- potassium dithioferrate (KFeS2) (space group C2/c): r2SCAN meta-GGA vibrational entropy S_vib at T = 50 K 18.8 J/(mol K), vibrational entropy S_vib at T = 100 K 50.4 J/(mol K), vibrational entropy S_vib at T = 200 K 100.4 J/(mol K), vibrational entropy S_vib at T = 298 K 135.2 J/(mol K), vibrational entropy S_vib at T = 600 K 201.6 J/(mol K), vibrational entropy S_vib at T = 1000 K 252.0 J/(mol K)
- ZnIn7 (space group Fm-3m): r2SCAN meta-GGA E_coh per atom 2.22 eV per atom, DOS(EF) 0.39 per eV per atom, bare electronic specific heat coefficient γ 7.36 mJ/(mol K²), ρ 7.22 g/cm³
- BaCuSb (space group P63/mmc): r²SCAN, harmonic, at constant volume CV(298 K) from r2SCAN harmonic phonons 73.2 J/(mol K)
- Pr2AlGe6 (space group C2/m): r2SCAN meta-GGA energy above the ground-state hull 19 meV per atom, DOS(EF) 0.24 per eV per atom, bare electronic specific heat coefficient γ 5.13 mJ/(mol K²), ρ 6.39 g/cm³
- AgAs4Pt3Sr2 (space group P-4m2): r2SCAN meta-GGA energy above the ground-state hull 89 meV per atom, E_coh per atom 4.29 eV per atom, DOS(EF) 0.27 per eV per atom, bare electronic specific heat coefficient γ 6.5 mJ/(mol K²), ρ 9.49 g/cm³, ΔEf with SOC -0.778 eV per atom
- Zn16Zr (space group Cmcm): r2SCAN meta-GGA energy above the ground-state hull 22 meV per atom, E_coh per atom 1.81 eV per atom, DOS(EF) 0.22 per eV per atom, bare electronic specific heat coefficient γ 9.0 mJ/(mol K²), ρ 7.45 g/cm³
- AgAl2Ti (space group P-6m2): r2SCAN meta-GGA S at 298.15 K 116.92 J/(mol K)
- CrNiCo4Al2 (space group R-3m): PBEsol+DMFT Sommerfeld coefficient 97.60 mJ/(mol K²)
- NbPt2 (space group Fmmm): PBEsol+DMFT Sommerfeld coefficient 3.834 mJ/(mol K²)
- rock salt rubidium iodide (RbI) (space group Fm-3m): r²SCAN+rVV10 vibrational entropy S_vib at T = 50 K 32.0 J/(mol K), vibrational entropy S_vib at T = 100 K 61.8 J/(mol K), vibrational entropy S_vib at T = 200 K 95.0 J/(mol K), vibrational entropy S_vib at T = 298 K 114.8 J/(mol K), vibrational entropy S_vib at T = 600 K 149.4 J/(mol K), vibrational entropy S_vib at T = 1000 K 175.0 J/(mol K) [experiment: standard entropy 118 J/(mol K) (cubic, 298 K)]
- LaNi2Pt (space group R-3m): r2SCAN meta-GGA energy above the ground-state hull 97 meV per atom, E_coh per atom 5.28 eV per atom, DOS(EF) 0.86 per eV per atom, bare electronic specific heat coefficient γ 8.12 mJ/(mol K²), ρ 10.09 g/cm³, ΔEf with SOC -0.555 eV per atom
- IrRh3 (space group Pm-3m): PBEsol+DMFT Sommerfeld coefficient 13.240 mJ/(mol K²)